Formula; Space group; Case; Method; Remark; Result
LaAl3(BO3)4; R32, #155; -; DFT (r2SCAN); signs depend on the cell's orientation; "Pockels coefficient (r11) -1.14 pm/V; Pockels coefficient (r41) 0.03 pm/V"
Sc6FeCo5; Immm; -; DFT (r2SCAN); -; bulk modulus 98 GPa
NaSbSeS; Cc, #9; -; r2SCAN+rVV10; -; bulk modulus 21 GPa
ordered Ge0.75Si0.25; P-4m2, #115; Ge 3d5/2 photoelectron line; hybrid DFT (HSE06); -; binding energy from the valence band top 28.84 eV
CuAu8Ge2; C2/m, #12; -; DFT (r2SCAN); -; "electrons per atom (filled shells, Cu 3d) 9.8; band centre from the Fermi level (filled shells, Cu 3d) -2.58 eV; electrons per atom (filled shells, Au 5d) 9.7; band centre from the Fermi level (filled shells, Au 5d) -4.54 eV; electrons per atom (filled shells, Ge 4s) 1.8; band centre from the Fermi level (filled shells, Ge 4s) -8.29 eV"
TiNbGaC; P-6m2, #187; -; DFT (r2SCAN); -; bulk modulus 174 GPa
Ba3CaZn2; P4mm; (100) surface, ending in Ba2Zn over BaCaZn; DFT (r2SCAN); -; work function 2.57 eV
Zr5O2; C2/c, #15; -; DFT (r2SCAN); -; formation energy -1.71 eV/atom
Na4Zr2TiO4(CO3)4; C2/c; -; DFT (r2SCAN); -; "hole mass (normal to the bc plane) 5.1 m_e; hole mass (along b) 11 m_e; hole mass (along c) 14 m_e"
Zr5Co2Cu; I4/mcm; -; DFT (r2SCAN); -; "states at the Fermi level per eV per atom of its element (Zr 4d) 0.68; states at the Fermi level per eV per atom of its element (Co 3d) 0.58; states at the Fermi level per eV per atom of its element (Cu 3d) 0.092"
Ti4O5; I4/m, #87; C_O center (5-fold site), 20% C; DFT (r2SCAN); -; density of states within about 0.4 eV of the Fermi level 0.324 states/eV per atom
Ba4CoTaO8; Cmmm, #65; -; r2SCAN+U; -; "gap slope with pressure -0.1 meV/GPa; theoretical gap slope with log volume 0.01 eV; theoretical least direct gap slope with log volume -0.20 eV; log moment slope with log volume 0.03; hydrostatic bulk modulus 101 GPa"
(001) MgMoTeO6 surface; P2_12_12, #18; top layer 2 O, then Mo; r2SCAN+rVV10; -; surface energy 0.27 J/m2
Sr8AuP5; I-4, #82; -; r2SCAN+rVV10; -; "hole mass (in the ab plane) 1.4 m_e; hole mass (along c) 2.4 m_e"
YCo2Cu3; Cmmm; double counting: fixed, bands: pbesol, kelvin: 600; PBEsol+DMFT at 600 K with a fixed double counting, paramagnetic; -; "paramagnet's gap by DMFT 0.0 eV; mass enhancement by DMFT 1.81; electronic heat capacity coefficient γ by DMFT, per formula unit 36.6 mJ/(mol K²); paramagnet's largest lasting local moment along one axis by DMFT 0.59 μB; largest instantaneous local moment along one axis by DMFT 1.51 μB"
AgZnGaTe3; Cm, #8; F_Te center, site 2a at 0.5 0 0.73; hybrid DFT (HSE06); -; "transition level above valence band (+1/-1) 0.64 eV; transition level below conduction band (+1/-1) 0.33 eV"